First-principles data

Calculations on zirconium tin oxide (ZrSnO4) (I4_1/amd, No. 141) with PET-MAD-S 1.6 (machine-learned potential) yield a unit cell volume (24 atoms) of 316.3 Å³ and a volume per atom of 13.18 Å³.
Calculations on Ni7GeSi6 (P4/mmm) with MACE-MPA-0 (machine-learned potential) yield a unit cell volume of 162.7 Å³ and a number of atoms in the cell of 14.
With r2SCAN, we obtain for SnHg4Se2Te3 (Cm) a unit cell volume of 603.6 Å³ and a number of formula units Z of 2.
With r2SCAN, we obtain for Ga2GeTe (I-42d, No. 122) a unit cell volume of 424.3 Å³ and a number of formula units Z of 4.
With PET-OMat-S (machine-learned potential), we obtain for lithium cadmium thorium telluride (Li2CdThTe4) (P2/m, No. 10) a unit cell volume (8 atoms) of 235.8 Å³ and a volume per atom of 29.47 Å³.
Calculations on gallium scandium indium nitride (GaScInN3) (P2/m, No. 10) with HSE06 yield a unit cell volume (12 atoms) of 133.4 Å³ and a volume per atom of 11.11 Å³.
Calculations on HfTi3Ni4Ga2Bi2 (C2, No. 5) with SevenNet-l3i5 (machine-learned potential) yield a unit cell volume of 426.9 Å³, a number of formula units Z of 2 and a volume per atom of 17.79 Å³.
Calculations on Ni3Sn (Pmmn) with PBEsol yield a unit cell volume (8 atoms) of 99.42 Å³.
Calculations on the Pt-Cu-Al compound Pt2CuAl (I4/mmm, No. 139) with GAM yield a unit cell volume of 113.7 Å³ and a number of formula units Z of 2.
Calculations on the Ru-Ni-Bi compound RuNiBi2 (P-3m1, No. 164) with vdW-DF2 yield a unit cell volume of 92.78 Å³ and a number of atoms in the cell of 4.
With r2SCAN-L, we obtain for rubidium gold iodide (Rb3AuI2) (I4/mmm, No. 139) a unit cell volume (12 atoms) of 569.1 Å³ and a volume per atom of 47.43 Å³.
With r2SCAN, we obtain for the Ba-Mg-Zn-Bi compound BaMgZnBi2 (P3m1, No. 156) a unit cell volume of 163.2 Å³ and a number of atoms in the cell of 5.
Calculations on Ga3NP2 (P63mc) with PBEsol yield a unit cell volume (12 atoms) of 204.9 Å³.
Calculations on gallium aluminum antimonide (GaAlSb2) (I-42d, No. 122) with PET-MAD-S 1.6 (machine-learned potential) yield a unit cell volume of 467.9 Å³ and a number of formula units Z of 4.
With MACE-MPA-0 (machine-learned potential), we obtain for the Co-Ni-Al compound Co2NiAl (P4/mmm, No. 123) a unit cell volume (Z = 1) of 45.35 Å³.
With HSE06, we obtain for BeCd2HgS4 (I-42m) a unit cell volume (Z = 2) of 354.6 Å³ and a volume per atom of 22.16 Å³.